Simulation summary

| Crystal | Space group | Theory | Result |
|---|---|---|---|
| Li2GaF5 | P4/mmm | PBEsol | unit cell volume (8 atoms) 108.8 Å³ |
| AgInAt4 | I-4 | r²SCAN | cell volume V 554.4 Å³; number of formula units Z 2 |
| CuSn2 | Pnnm | PBEsol | volume of the conventional unit cell 130.4 Å³; number of atoms in the cell 6; volume per atom 21.73 Å³ |
| CdSiSb2 | P4/mmm | MACE-MPA-0 (machine-learned potential) | cell volume V (4 atoms) 96.96 Å³ |
| Ag4Cd2Si2SeSTe6 | P1 | PBEsol | unit-cell volume 456.5 Å³; number of atoms in the cell 16 |
| Ti4Ta3Ni | Im-3m | r²SCAN | unit-cell volume (16 atoms) 262.1 Å³ |
| KGaMo3O8 | P63mc | r²SCAN | unit cell volume 396.5 Å³; number of formula units Z 2 |
| LiCu2PS4 | I-42m | HSE06 | unit cell volume (Z = 2) 291.0 Å³ |
| LiV2OF7 | P-4c2 | r2SCAN+U+rVV10 | unit cell volume 262.5 Å³; number of formula units Z 2 |
| zirconium orthogermanate | Cmmm | LDA | unit cell volume 129.9 Å³; number of formula units Z 2; volume per atom 10.82 Å³ |
| InGaAl2Sb4 | C2/m | PBEsol | volume of the conventional unit cell 387.4 Å³; number of atoms in the cell 16; volume per atom 24.21 Å³ |
| CaCdZnSb2 | P3m1 | PBEsol | conventional cell volume (5 atoms) 132.5 Å³ |